With LDA, we obtain for AlCuPt2 (space group No. 123) a unit cell volume (Z = 1) of 53.27 Å³.
With r²SCAN, we obtain for Bi2Ba2OSe4 (space group No. 123) a unit-cell volume of 256.9 Å³ and a number of formula units Z of 1.
Calculations on HgPb5S6 (space group No. 187) with PBEsol yield a conventional cell volume (12 atoms) of 362.8 Å³.
With PBEsol, we obtain for MgCaS2 (space group No. 123) a cell volume V (Z = 1) of 80.56 Å³.
Calculations on HfNb3Ta2C6 (space group No. 156) with r²SCAN yield a volume of the conventional unit cell of 136.6 Å³ and a number of formula units Z of 1.
Calculations on 2H-niobium disulfide with rev-vdW-DF2 yield a unit cell volume (Z = 2) of 117.2 Å³.
Calculations on InHgTlCl6 (space group No. 149) with optB88-vdW (remark: doubtful: it relaxed to a cell whose proportions differ from the given one's by over 8%) yield a unit-cell volume of 269.7 Å³ and a number of atoms in the cell of 9.
With PBEsol, we obtain for NiPt2Fe (space group No. 47) a unit-cell volume of 52.44 Å³, a number of formula units Z of 1 and a volume per atom of 13.11 Å³.
Calculations on Be2Fe2MnLu (space group No. 65) with r²SCAN yield a conventional cell volume of 159.0 Å³ and a number of formula units Z of 2.
Calculations on CdI2-type tin diselenide with rev-vdW-DF2 yield a unit cell volume (Z = 1) of 78.81 Å³ and a volume per atom of 26.27 Å³.
Calculations on ZrAuN2 (space group No. 194) with PBE yield a unit cell volume of 119.8 Å³ and a number of atoms in the cell of 8.
Calculations on Hf3ZrSi4 (space group No. 6) with PBE yield a cell volume of 138.4 Å³ and a number of formula units Z of 1.